{"compound": "MAB phase AlB₂Mn₂", "method": "r²SCAN", "percentage lattice strain Δa/a at 1% volume dilatation": 0.21, "percent change in lattice parameter b per 1% change in volume": 0.24, "percent c-axis strain at 1% volumetric strain": 0.55}
{"compound": "Al₁₂CoFe", "space_group": "#38", "method": "r²SCAN", "percentage lattice strain Δa/a at 1% volume dilatation": 0.39, "percent change in lattice parameter b per 1% change in volume": 0.29, "percent c-axis strain at 1% volumetric strain": 0.32}
{"compound": "Br₉Mo₂Rb₃", "space_group": "#194", "method": "r2SCAN+U+rVV10", "percentage lattice strain Δa/a at 1% volume dilatation": 0.29, "percent c-axis strain at 1% volumetric strain": 0.41}
{"compound": "Gd₅O₁₂Ru₂", "space_group": "#12", "method": "r²SCAN", "percentage lattice strain Δa/a at 1% volume dilatation": 0.29, "percent change in lattice parameter b per 1% change in volume": 0.35, "percent c-axis strain at 1% volumetric strain": 0.36}
{"compound": "Ge₃Sc₂", "space_group": "#71", "method": "r²SCAN", "percentage lattice strain Δa/a at 1% volume dilatation": 0.28, "percent change in lattice parameter b per 1% change in volume": 0.44, "percent c-axis strain at 1% volumetric strain": 0.28}
{"compound": "AgCa", "space_group": "#63", "method": "r²SCAN", "percentage lattice strain Δa/a at 1% volume dilatation": 0.56, "percent change in lattice parameter b per 1% change in volume": 0.29, "percent c-axis strain at 1% volumetric strain": 0.15}
{"compound": "Ba₅Gd₈O₂₁Zn₄", "space_group": "#87", "method": "r²SCAN", "percentage lattice strain Δa/a at 1% volume dilatation": 0.36, "percent c-axis strain at 1% volumetric strain": 0.28}
{"compound": "C₃GeTi₄ MAX phase", "method": "r²SCAN", "percentage lattice strain Δa/a at 1% volume dilatation": 0.32, "percent c-axis strain at 1% volumetric strain": 0.36}
{"compound": "BeS₄Zn₃", "space_group": "#160", "method": "r²SCAN", "percentage lattice strain Δa/a at 1% volume dilatation": 0.35, "percent c-axis strain at 1% volumetric strain": 0.30}
{"compound": "Fe₆GeSi", "space_group": "#123", "method": "r²SCAN", "percentage lattice strain Δa/a at 1% volume dilatation": 0.59, "percent c-axis strain at 1% volumetric strain": -0.18}
{"compound": "C₆Ti₅V", "space_group": "#12", "method": "r²SCAN", "percentage lattice strain Δa/a at 1% volume dilatation": 0.33, "percent change in lattice parameter b per 1% change in volume": 0.33, "percent c-axis strain at 1% volumetric strain": 0.33}
{"compound": "Mg3Sb2", "space_group": "P-3m1", "method": "r2SCAN+rVV10", "percentage lattice strain Δa/a at 1% volume dilatation": 0.31, "percent c-axis strain at 1% volumetric strain": 0.37}
{"compound": "HfN₂Ti", "space_group": "#123", "method": "r²SCAN", "percentage lattice strain Δa/a at 1% volume dilatation": 0.34, "percent c-axis strain at 1% volumetric strain": 0.33}
{"compound": "beta-BFe", "method": "r²SCAN", "remark": "In frozen waves, with the same functional and other k-points, the mode nearest to the one at 517 cm⁻¹ lies at 538, so that frequency is doubtful", "percentage lattice strain Δa/a at 1% volume dilatation": 0.40, "percent change in lattice parameter b per 1% change in volume": 0.25, "percent c-axis strain at 1% volumetric strain": 0.34}
{"compound": "Ag₂O₂Pd", "space_group": "#71", "method": "r²SCAN", "percentage lattice strain Δa/a at 1% volume dilatation": 0.32, "percent change in lattice parameter b per 1% change in volume": 0.07, "percent c-axis strain at 1% volumetric strain": 0.61}
{"compound": "In2TiO5", "space_group": "Pnma", "method": "r²SCAN", "percentage lattice strain Δa/a at 1% volume dilatation": 0.44, "percent change in lattice parameter b per 1% change in volume": 0.18, "percent c-axis strain at 1% volumetric strain": 0.38}
{"compound": "MnS₇Y₄", "space_group": "#8", "method": "r²SCAN", "percentage lattice strain Δa/a at 1% volume dilatation": 0.36, "percent change in lattice parameter b per 1% change in volume": 0.27, "percent c-axis strain at 1% volumetric strain": 0.35}
{"compound": "NaNiF3", "space_group": "Pnma", "method": "r2SCAN+U", "percentage lattice strain Δa/a at 1% volume dilatation": 0.24, "percent change in lattice parameter b per 1% change in volume": 0.35, "percent c-axis strain at 1% volumetric strain": 0.41}